Q: What does HISS+SOC give for Lu2ZrO5(110) surface (space group Cmcm, No. 63) (7.6 Å film)?
A: The calculated smallest direct gap is 5.816 eV.

As measured, Cu6As4S9 (P1) has a density of 4.46 g/cm³ (sinnerite, synthetic, calculated from cell, X-ray cell).
Q: What does DFT-r2SCAN give for Cu6As4S9 (space group P1, No. 1)?
A: The shear modulus is 29.4 GPa, the Young's modulus is 76.7 GPa, the Poisson ratio is 0.30, the density is 4.46 g/cm³, the hydrostatic bulk modulus is 65.2 GPa and the universal anisotropy index is 0.66.

Q: What does DFT-r2SCAN give for Zr4PdC2 (space group Cmcm)?
A: The mean interband ε2 from 800 to 2500 nm is 34.

Task: estimate the r2SCAN+rVV10 shifted to the HSE06 gap result for Cs3GaP2 (space group P21/c, No. 14).
Answer: calculated onset above band gap 0.14 eV, onset of direct absorption at 10 per μm 2.54 eV, direct absorption at 589 nm 1.7 per μm and efficiency of an ideal solar cell 0.5 μm thick by direct absorption 21.9 %

Task: estimate the DFT-r2SCAN result for gamma-eucryptite (LiAlSiO4) (space group Pc, No. 7) (at 600 K).
Answer: frequency below which heat is carried in 100 nm grains (50%) 79 cm-1 and frequency below which heat is carried in 100 nm grains (90%) 279 cm-1

Q: What does DFT-HSE06 give for Y2CBr2 (space group P-3m1)?
A: The calculated least direct gap is 1.65 eV and the calculated band gap with spin-orbit coupling is 1.50 eV.

Task: estimate the DFT-r2SCAN result for Sr2PdGa3 (space group P-6m2).
Answer: nearest neighbours (Ga–Ga) 2.50 Å, nearest neighbours (Pd–Ga) 2.50 Å and nearest neighbours (Sr–Ga) 3.38 Å

Task: estimate the r2SCAN+U result for potassium cuprate(III) (space group Cmcm, No. 63) (temperature: 300).
Answer: lattice thermal conductivity along c at 300 K by the Boltzmann equation in r2SCAN+U 13.34 W/(m K)

Q: What does DFT-HSE06 give for the F_Se defect in Si2Se (space group Cmcm, No. 63)?
A: The transition level above valence band (0/-1) is 0.50 eV and the transition level below conduction band (0/-1) is 0.00 eV.

Task: estimate the DFT-r2SCAN result for a thin film exposing the (001) face of CsLiPbSe2 (about 10 Å thick (on the ordered crystal's own axes), with K for the outermost Cs).
Answer: calculated smallest direct gap 1.941 eV

Task: estimate the LDA+U result for NbVCl6 (space group Fm-3m, No. 225).
Answer: density of states within about 0.2 eV of the Fermi level 0.459 states/eV per atom, spin polarisation near the Fermi level -99.65 % and largest spin moment on one atom 2.482 μB

Q: What does DFT-r2SCAN give for Y10Sn4C3 (space group I4/mmm, No. 139)?
A: The nearest neighbours (Y–C) is 2.43 Å and the nearest neighbours (Y–Sn) is 3.17 Å.

Q: What does DFT-r2SCAN give for Ce9YO20 (space group P-1, No. 2)?
A: The nearest neighbours (Ce–O) is 2.33 Å and the nearest neighbours (Y–O) is 2.37 Å.

Task: estimate the r2SCAN+D4 result for CdPO2Cl (space group P21/m, No. 11).
Answer: energy of formation -1.4 eV/atom

Task: estimate the DFT-r2SCAN result for Mg2Ag3Ga2 (space group C2/m).
Answer: mean Bader charge (Mg) 1.54 e, mean Bader charge (Ag) -0.45 e and mean Bader charge (Ga) -0.87 e

Task: estimate the DFT-r2SCAN result for Y3InO6 (space group R-3, No. 148).
Answer: elastic constant (C15) 7.1 GPa

Q: What does DFT-r2SCAN give for CaYTiNbO6 (space group Cc, No. 9)?
A: The bulk modulus is 185 GPa.

Task: estimate the DFT-HSE06 result for Cs3SbTe3 (space group R3m, No. 160).
Answer: calculated smallest direct gap 2.025 eV

Q: What does r2SCAN and HSE06 give for MnGa2SeS3 (space group P1)?
A: The electronic permittivity is 5.36, the ionic permittivity is 2.97, the refractive index is 2.32, the birefringence is 0.029, the reflectance below the gap is 0.157 and the electronic polarisability is 22.5 Å³ per formula unit.

Q: What does DFT-r2SCAN give for Li2BaZn2Si2 (space group R-3m)?
A: The nearest neighbours (Zn–Si) is 2.47 Å, the nearest neighbours (Li–Zn) is 2.71 Å and the nearest neighbours (Ba–Si) is 3.45 Å.

Task: estimate the DFT-r2SCAN result for Sr2RhTiO6 (space group Fm-3m, No. 225).
Answer: calculated whole band gap of the insulating spin 1.66 eV

Q: What does r2SCAN+U give for Na2CoTeO6 (space group Cc, No. 9)?
A: The Curie Weiss temperature is -0.96 K.

Q: What does DFT-HSE06 give for the Lu_Sc defect in BaScAu (space group P4/nmm, No. 129) (1 in 8) (remark: doubtful: it includes the strain energy of another functional's geometry)?
A: The substitution energy is -0.1 eV.

Task: estimate the DFT-HSE06 result for interstitial Co in amorphous Si3N4 (mean over sites) (remark: this method failed its lab check in oxides; a learned potential made the glass).
Answer: transition level above valence band (+2/+1) 1.10 eV, transition level below conduction band (+2/+1) 3.11 eV, transition level above valence band (+1/0) 2.43 eV and transition level below conduction band (+1/0) 1.78 eV